DFT results

LiO$_8$ in R$\bar{3}$m, rhombohedral by r²SCAN+rVV10 => Cv (T = 50 K) 47.7 J/(mol K), Cv (T = 100 K) 109.8 J/(mol K), Cv (T = 200 K) 161.1 J/(mol K), Cv (T = 298 K) 178.2 J/(mol K), Cv (T = 600 K) 201.6 J/(mol K), Cv (T = 1000 K) 213.3 J/(mol K)
RhYZr in Pnma, orthorhombic by r²SCAN => E_above_hull 0.0 meV atom⁻¹, cohesive energy E$_c$ 5.75 eV/atom, DOS at E$_F$ 0.89 per eV per atom, unrenormalized Sommerfeld coefficient γ$_0$ 6.27 mJ/(mol K²), D$_{calc}$ 7.00 g/cm³
manganese tetraboride (MnB4) in Immm, orthorhombic, +3% shear strain between [001] and [100] by PBEsol+DMFT => Sommerfeld parameter γ 10.845 mJ/(mol K²)
AuCMn$_2$ in P6$_3$/mmc, hexagonal by r²SCAN => E_above_hull 153 meV atom⁻¹, cohesive energy E$_c$ 4.48 eV/atom, DOS at E$_F$ 0.36 per eV per atom, unrenormalized Sommerfeld coefficient γ$_0$ 3.36 mJ/(mol K²), D$_{calc}$ 10.8 g/cm³, formation enthalpy with spin-orbit coupling -0.114 eV/atom
MgO$_4$Ti$_2$ in Imma, orthorhombic by r²SCAN+U => Cv (T = 50 K) 9.8 J/(mol K), Cv (T = 100 K) 41.3 J/(mol K), Cv (T = 200 K) 100.8 J/(mol K), Cv (T = 298 K) 132.3 J/(mol K), Cv (T = 600 K) 161.7 J/(mol K), Cv (T = 1000 K) 170.1 J/(mol K)
AuLa$_2$Rh$_2$ in P4/mbm, tetragonal by PBEsol+DMFT => Sommerfeld parameter γ 8.105 mJ/(mol K²)
CaAgAu2Ga2 in P-3m1 by r²SCAN => E_above_hull 18 meV atom⁻¹, cohesive energy E$_c$ 3.40 eV/atom, DOS at E$_F$ 0.30 per eV per atom, unrenormalized Sommerfeld coefficient γ$_0$ 4.32 mJ/(mol K²), D$_{calc}$ 9.61 g/cm³, formation enthalpy with spin-orbit coupling -0.499 eV/atom
GaSiTi in Cmcm, orthorhombic, +0.8% uniaxial strain along [010] by PBEsol+DMFT => Sommerfeld parameter γ 4.260 mJ/(mol K²)
gadolinium bromide tungstate (GdWO4Br) in P$\bar{1}$, triclinic by r²SCAN => Cv (T = 50 K) 44.1 J/(mol K), Cv (T = 100 K) 84.0 J/(mol K), Cv (T = 200 K) 121.8 J/(mol K), Cv (T = 298 K) 139.3 J/(mol K), Cv (T = 600 K) 161.7 J/(mol K), Cv (T = 1000 K) 169.4 J/(mol K)
CoSn$_2$Sr in Cmcm, orthorhombic by r²SCAN => E_above_hull 155 meV atom⁻¹, cohesive energy E$_c$ 3.56 eV/atom, DOS at E$_F$ 0.46 per eV per atom, unrenormalized Sommerfeld coefficient γ$_0$ 4.36 mJ/(mol K²), D$_{calc}$ 6.71 g/cm³, formation enthalpy with spin-orbit coupling -0.298 eV/atom
nickel(II) selenate (NiSeO4) in Cmcm, orthorhombic by r²SCAN+U => entropy of lattice vibrations at 50 K 5.4 J/(mol K), entropy of lattice vibrations at 100 K 24.6 J/(mol K), entropy of lattice vibrations at 200 K 69.6 J/(mol K), entropy of lattice vibrations at 298 K 108.0 J/(mol K), entropy of lattice vibrations at 600 K 194.4 J/(mol K), entropy of lattice vibrations at 1000 K 265.8 J/(mol K)
O$_9$V$_4$ in Pnma, orthorhombic by r²SCAN+U => E_above_hull 9 meV atom⁻¹, DOS at E$_F$ 0.10 per eV per atom, unrenormalized Sommerfeld coefficient γ$_0$ 3.0 mJ/(mol K²), D$_{calc}$ 3.82 g/cm³ [lab value: density 3.77 g/cm³ (orthorhombic, X-ray density)]
NbO$_4$Sr$_2$ in I4/mmm, tetragonal by PBEsol+DMFT => Sommerfeld parameter γ 12.810 mJ/(mol K²)
Ir$_2$NbW in Pmmm, orthorhombic by r²SCAN => E_above_hull 55 meV atom⁻¹, cohesive energy E$_c$ 7.60 eV/atom, DOS at E$_F$ 0.64 per eV per atom, unrenormalized Sommerfeld coefficient γ$_0$ 6.00 mJ/(mol K²), D$_{calc}$ 17.89 g/cm³, formation enthalpy with spin-orbit coupling -0.428 eV/atom
RuN2 in Pnnm by r²SCAN => E_above_hull 270 meV atom⁻¹, cohesive energy E$_c$ 5.03 eV/atom, DOS at E$_F$ 0.34 per eV per atom, unrenormalized Sommerfeld coefficient γ$_0$ 2.40 mJ/(mol K²), D$_{calc}$ 7.96 g/cm³
CHf$_2$N$_3$Nb$_2$ in Pmmm, orthorhombic by GGA-PBEsol => lowest optical phonon frequency at Γ (imaginary shown as negative) 114.8 1/cm, isotropically averaged linear thermal expansion coefficient (TEC) at room temperature 5.650 ppm/K, Grüneisen γ(300 K) 1.727, molar heat capacity at constant pressure and 300 K 158.00 J/(mol K), third-law entropy at 298.15 K 168.08 J/(mol K)